With a learned potential, on a structure that the potential relaxed and DFT didn't, we obtain for Cu12Au3Si4 in I-43d a volume of the MLFF-optimized structure without DFT optimization of 12.77 A^3/atom, an E_f (MLIP energy and geometry, not DFT-relaxed) of -0.008 eV/atom and an energy relative to competing phases from a machine-learning potential, on a geometry optimized with the potential but not with DFT of 65 meV per atom.